Calculated properties

Calculations on rhombohedral CaCr₄O₈ [R3̄m] with r2SCAN+U yield a V_zz(Ca) of -3.46 ×10²¹ V/m², an EFG asymmetry parameter η at the Ca site of 0.00, a Ca NQCC (absolute value) of 3.41 MHz and a maximum calcium nuclear quadrupole resonance (NQR) frequency of 0.731 MHz.
Calculations on orthorhombic Ba₃Pd₂As₂ [Immm] with r2SCAN+rVV10 yield a V_zz(As) of -9.93 ×10²¹ V/m², an EFG asymmetry parameter η at the As site of 0.67, an As NQCC (absolute value) of 74.6 MHz and a maximum arsenic nuclear quadrupole resonance (NQR) frequency of 40.0 MHz.
With r2SCAN+rVV10, we obtain for orthorhombic La₅In₂Se₂ [Cmce] a V_zz(In) of 6.30 ×10²¹ V/m², an EFG asymmetry parameter η at the In site of 0.25, an In NQCC (absolute value) of 118 MHz, a maximum indium nuclear quadrupole resonance (NQR) frequency of 19.5 MHz, a V_zz(Se) of 3.77 ×10²¹ V/m² and an EFG asymmetry parameter η at the Se site of 0.84.
Calculations on Ca2MgZnBi4 [I-4m2] with r2SCAN+rVV10 yield a V_zz(Ca) of 0.38 ×10²¹ V/m², an EFG asymmetry parameter η at the Ca site of 0.03, a Ca NQCC (absolute value) of 0.377 MHz, a maximum calcium nuclear quadrupole resonance (NQR) frequency of 0.081 MHz, a V_zz(Mg) of -0.33 ×10²¹ V/m² and an EFG asymmetry parameter η at the Mg site of 0.00.
Calculations on Hf4Mn3Ru [P4/mmm] with r2SCAN meta-GGA yield a V_zz(Ru) of -1.52 ×10²¹ V/m², an EFG asymmetry parameter η at the Ru site of 0.00, a Ru NQCC (absolute value) of 16.9 MHz and a maximum ruthenium nuclear quadrupole resonance (NQR) frequency of 5.06 MHz.
With r2SCAN meta-GGA, we obtain for CaPd3In6 [P21/m] a V_zz(Ca) of 2.15 ×10²¹ V/m², an EFG asymmetry parameter η at the Ca site of 0.20, a Ca NQCC (absolute value) of 2.12 MHz and a maximum calcium nuclear quadrupole resonance (NQR) frequency of 0.453 MHz.
Calculations on YAg3Zn [P21/m] with r2SCAN meta-GGA yield a V_zz(Y) of 1.21 ×10²¹ V/m², an EFG asymmetry parameter η at the Y site of 0.71, a V_zz(Zn) of -2.15 ×10²¹ V/m², an EFG asymmetry parameter η at the Zn site of 0.68, a Zn NQCC (absolute value) of 6.35 MHz and a maximum zinc nuclear quadrupole resonance (NQR) frequency of 1.77 MHz.
With r2SCAN meta-GGA, we obtain for tetragonal V₂WAl [P4/mmm] a V_zz(Al) of 1.11 ×10²¹ V/m², an EFG asymmetry parameter η at the Al site of 0.00, an Al NQCC (absolute value) of 3.92 MHz and a maximum aluminum nuclear quadrupole resonance (NQR) frequency of 1.18 MHz.
Calculations on triclinic Rb₄CuSi₂O₇ [P1̄] with r2SCAN+U yield a V_zz(Cu) of -4.65 ×10²¹ V/m², an EFG asymmetry parameter η at the Cu site of 0.48, a Cu NQCC (absolute value) of 24.7 MHz, a maximum copper nuclear quadrupole resonance (NQR) frequency of 12.8 MHz, a V_zz(Si) of -3.78 ×10²¹ V/m² and an EFG asymmetry parameter η at the Si site of 0.53.
Calculations on tetragonal Sr₄BiAs₂ [I4̄2d] with r2SCAN+rVV10 yield a V_zz(Sr) of -2.74 ×10²¹ V/m², an EFG asymmetry parameter η at the Sr site of 0.78, a Sr NQCC (absolute value) of 20.2 MHz, a maximum strontium nuclear quadrupole resonance (NQR) frequency of 3.19 MHz, a V_zz(Bi) of 10.7 ×10²¹ V/m² and an EFG asymmetry parameter η at the Bi site of 0.00.
With r2SCAN meta-GGA, we obtain for trigonal SrMgIrO₆ [P312] a V_zz(Sr) of -3.41 ×10²¹ V/m², an EFG asymmetry parameter η at the Sr site of 0.00, a Sr NQCC (absolute value) of 25.2 MHz, a maximum strontium nuclear quadrupole resonance (NQR) frequency of 4.19 MHz, a V_zz(Mg) of 0.26 ×10²¹ V/m² and an EFG asymmetry parameter η at the Mg site of 0.00.
Calculations on orthorhombic MgAgAs [Pnma] with r2SCAN meta-GGA yield a V_zz(Mg) of -0.39 ×10²¹ V/m², an EFG asymmetry parameter η at the Mg site of 0.41, a Mg NQCC (absolute value) of 1.86 MHz, a maximum magnesium nuclear quadrupole resonance (NQR) frequency of 0.540 MHz, a V_zz(Ag) of -2.14 ×10²¹ V/m² and an EFG asymmetry parameter η at the Ag site of 0.25.
With r2SCAN meta-GGA, we obtain for tetragonal Ca₂LaGeN [P4/mmm] a V_zz(N) of -2.02 ×10²¹ V/m², an EFG asymmetry parameter η at the N site of 0.00, a N NQCC (absolute value) of 1.00 MHz and a maximum nitrogen nuclear quadrupole resonance (NQR) frequency of 0.750 MHz.
Calculations on monoclinic La₂PdGa₂ [C2/m] with r2SCAN meta-GGA yield a V_zz(Pd) of 24.7 ×10²¹ V/m², an EFG asymmetry parameter η at the Pd site of 0.09, a Pd NQCC (absolute value) of 394 MHz and a maximum palladium nuclear quadrupole resonance (NQR) frequency of 118 MHz.
Calculations on rhombohedral Ca₄C₃S [R3m] with r2SCAN+rVV10 yield a V_zz(S) of 0.33 ×10²¹ V/m², an EFG asymmetry parameter η at the S site of 0.00, a S NQCC (absolute value) of 0.556 MHz and a maximum sulfur nuclear quadrupole resonance (NQR) frequency of 0.278 MHz.
With r2SCAN meta-GGA, we obtain for BaCuSeF [P4/nmm] a V_zz(Ba) of -0.79 ×10²¹ V/m², an EFG asymmetry parameter η at the Ba site of 0.00, a Ba NQCC (absolute value) of 4.51 MHz, a maximum barium nuclear quadrupole resonance (NQR) frequency of 2.26 MHz, a V_zz(Cu) of 1.00 ×10²¹ V/m² and an EFG asymmetry parameter η at the Cu site of 0.00.
Calculations on YMnRhGe2 [I-4m2] with r2SCAN meta-GGA yield a V_zz(Rh) of 2.02 ×10²¹ V/m², an EFG asymmetry parameter η at the Rh site of 0.22, a V_zz(Ge) of 5.55 ×10²¹ V/m², an EFG asymmetry parameter η at the Ge site of 0.90, a Ge NQCC (absolute value) of 26.3 MHz and a maximum germanium nuclear quadrupole resonance (NQR) frequency of 4.08 MHz.
Calculations on rhombohedral Y₃Ni₇Pd₂ [R3̄m] with r2SCAN meta-GGA yield a V_zz(Pd) of -6.00 ×10²¹ V/m², an EFG asymmetry parameter η at the Pd site of 0.00, a Pd NQCC (absolute value) of 95.8 MHz and a maximum palladium nuclear quadrupole resonance (NQR) frequency of 28.7 MHz.
With r2SCAN meta-GGA, we obtain for trigonal YAcUO₆ [P3̄1c] a V_zz(O) of 1.20 ×10²¹ V/m², an EFG asymmetry parameter η at the O site of 0.35, an O NQCC (absolute value) of 0.744 MHz and a maximum oxygen nuclear quadrupole resonance (NQR) frequency of 0.218 MHz.
With r2SCAN meta-GGA, we obtain for tetragonal BaRhPdSn₂ [P4/nmm] a V_zz(Ba) of -0.73 ×10²¹ V/m², an EFG asymmetry parameter η at the Ba site of 0.00, a Ba NQCC (absolute value) of 4.17 MHz, a maximum barium nuclear quadrupole resonance (NQR) frequency of 2.09 MHz, a V_zz(Rh) of -0.52 ×10²¹ V/m² and an EFG asymmetry parameter η at the Rh site of 0.00.
With r2SCAN meta-GGA, we obtain for RbLi2Ga2(BO3)3 [P2/c] a V_zz(Rb) of 4.38 ×10²¹ V/m², an EFG asymmetry parameter η at the Rb site of 0.62, a Rb NQCC (absolute value) of 14.1 MHz, a maximum rubidium nuclear quadrupole resonance (NQR) frequency of 7.51 MHz, a V_zz(Li) of -0.157 ×10²¹ V/m² and an EFG asymmetry parameter η at the Li site of 0.52.
Calculations on tetragonal Hf₂WNi [P4/mmm] with r2SCAN meta-GGA yield a V_zz(Hf) of 8.91 ×10²¹ V/m², an EFG asymmetry parameter η at the Hf site of 0.00, a Hf NQCC (absolute value) of 726 MHz, a maximum hafnium nuclear quadrupole resonance (NQR) frequency of 156 MHz, a V_zz(W) of 21.0 ×10²¹ V/m² and an EFG asymmetry parameter η at the W site of 0.00.
With r2SCAN meta-GGA, we obtain for monoclinic Ca₅Cu₂ [C2/c] a V_zz(Cu) of 1.96 ×10²¹ V/m², an EFG asymmetry parameter η at the Cu site of 0.78, a Cu NQCC (absolute value) of 10.4 MHz and a maximum copper nuclear quadrupole resonance (NQR) frequency of 5.71 MHz.
With r2SCAN meta-GGA, we obtain for tetragonal MgRuSi₄ [I4/mcm] a V_zz(Mg) of -2.78 ×10²¹ V/m², an EFG asymmetry parameter η at the Mg site of 0.00, a Mg NQCC (absolute value) of 13.4 MHz, a maximum magnesium nuclear quadrupole resonance (NQR) frequency of 4.01 MHz, a V_zz(Ru) of 2.06 ×10²¹ V/m² and an EFG asymmetry parameter η at the Ru site of 0.00.
Calculations on tetragonal Cs₂MgI₂Br₂ [I4/mmm] with r2SCAN+rVV10 yield a V_zz(Br) of 11.8 ×10²¹ V/m², an EFG asymmetry parameter η at the Br site of 0.00, a Br NQCC (absolute value) of 87.7 MHz and a maximum bromine nuclear quadrupole resonance (NQR) frequency of 43.9 MHz.
With r2SCAN+U, we obtain for BaCuSi4O10 [P4/ncc] a V_zz(Ba) of -3.26 ×10²¹ V/m², an EFG asymmetry parameter η at the Ba site of 0.00, a Ba NQCC (absolute value) of 18.6 MHz, a maximum barium nuclear quadrupole resonance (NQR) frequency of 9.31 MHz, a V_zz(Cu) of -7.99 ×10²¹ V/m² and an EFG asymmetry parameter η at the Cu site of 0.00.
With r2SCAN meta-GGA, we obtain for monoclinic Ti₄V₂Al₃C₃ [C2/c] a V_zz(V) of 2.28 ×10²¹ V/m², an EFG asymmetry parameter η at the V site of 0.34, a V NQCC (absolute value) of 2.87 MHz and a maximum vanadium nuclear quadrupole resonance (NQR) frequency of 0.608 MHz.
With r2SCAN meta-GGA, we obtain for cubic InGa₃N₄ [P4̄3m] a V_zz(In) of 0.00 ×10²¹ V/m², a V_zz(Ga) of -3.10 ×10²¹ V/m², an EFG asymmetry parameter η at the Ga site of 0.00, a Ga NQCC (absolute value) of 12.8 MHz, a maximum gallium nuclear quadrupole resonance (NQR) frequency of 6.42 MHz and a V_zz(N) of -1.27 ×10²¹ V/m².
With r2SCAN meta-GGA, we obtain for monoclinic KAgRe₂O₈ [C2/m] a V_zz(Re) of -9.22 ×10²¹ V/m², an EFG asymmetry parameter η at the Re site of 0.16, a Re NQCC (absolute value) of 433 MHz and a maximum rhenium nuclear quadrupole resonance (NQR) frequency of 129 MHz.
With r2SCAN+rVV10, we obtain for BiIn2SbTe4 [P2/m] a V_zz(Bi) of -2.30 ×10²¹ V/m², an EFG asymmetry parameter η at the Bi site of 0.34, a Bi NQCC (absolute value) of 23.4 MHz, a maximum bismuth nuclear quadrupole resonance (NQR) frequency of 3.87 MHz, a V_zz(Sb) of -1.26 ×10²¹ V/m² and an EFG asymmetry parameter η at the Sb site of 0.26.
With r2SCAN+rVV10, we obtain for Ca2La3YTe6 [C2/m] a V_zz(Ca) of -0.10 ×10²¹ V/m², an EFG asymmetry parameter η at the Ca site of 0.31, a Ca NQCC (absolute value) of 0.103 MHz, a maximum calcium nuclear quadrupole resonance (NQR) frequency of 0.022 MHz, a V_zz(Y) of 0.73 ×10²¹ V/m² and an EFG asymmetry parameter η at the Y site of 0.58.
With r2SCAN meta-GGA, we obtain for tetragonal NaLiCu₂F₈ [I422] a V_zz(F) of 20.4 ×10²¹ V/m² and an EFG asymmetry parameter η at the F site of 0.15.